MoN2Ti [#59] by PBEsol => unit cell volume 75.75 Å³, number of atoms in the cell 8
PtHg2 [P4/mmm] by PBEsol => unit cell volume 65.34 Å³, number of atoms in the cell 3, volume per atom 21.78 Å³
LaRuZn [#189] by PBEsol => unit-cell volume 174.4 Å³, number of atoms in the cell 9
Sc4SeTe [#63] by PET-OMat-S (machine-learned potential) => volume of the unit cell 512.6 Å³, number of formula units Z 4
BiLi2Rb [#160] by WC => unit cell volume (hexagonal axes, Z = 3) 407.2 Å³, volume per atom 33.94 Å³
GeSc2Te4 [#119] by PBEsol => conventional cell volume (Z = 2) 390.8 Å³, volume per atom 27.91 Å³
aluminium bromide [#14] by r²SCAN+rVV10 => unit-cell volume (16 atoms) 512.5 Å³
K6O [P63/m] by r2SCAN => unit cell volume 1585 Å³, number of atoms in the cell 28
Al3As2P [Cmc21] by PBEsol => volume of the unit cell (Z = 4) 529.4 Å³
F7NbSr [#149] by r2SCAN => unit cell volume (Z = 1) 159.6 Å³
ZrVP [P-62m] by HSE06 (remark: doubtful) => unit cell volume 139.0 Å³, number of formula units Z 3, volume per atom 15.45 Å³
Co6Fe6H5Ni4 [#160] by r2SCAN => unit-cell volume (hexagonal axes) 562.6 Å³, number of formula units Z 3
GeNi2Si3Ti2 [#6] by PBEsol => cell volume V 108.5 Å³, number of formula units Z 1
ErIrPtSi2 [#129] by PBE => unit-cell volume (10 atoms) 168.6 Å³
AlCo2Mn [#123] by PBEsol => unit cell volume (Z = 1) 44.53 Å³
Au [Fm-3m] by PBEsol => unit cell volume (4 atoms) 67.89 Å³
titanium(III) oxide chloride [#59] by LDA => cell volume V 90.96 Å³, number of formula units Z 2
Co3Ni2Th [#65] by r2SCAN => volume of the conventional unit cell (Z = 2) 169.4 Å³, volume per atom 14.12 Å³
CoInSc2 [#123] by PBEsol => unit cell volume (Z = 1) 72.93 Å³
Cu3Si [Pmmn] by r2SCAN => volume of the conventional unit cell 93.12 Å³, number of formula units Z 2
hafnium titanate [#115] by PBEsol => volume of the unit cell (6 atoms) 61.37 Å³
CoFeGe2Y [#119] by r2SCAN => unit cell volume 164.2 Å³, number of formula units Z 2
HfNiPd [#107] by PET-OMat-S (machine-learned potential) => conventional cell volume 93.98 Å³, number of formula units Z 2, volume per atom 15.66 Å³
zinc gallium oxide [#74] by MACE-MPA-0 (machine-learned potential) => unit cell volume 300.3 Å³, number of atoms in the cell 28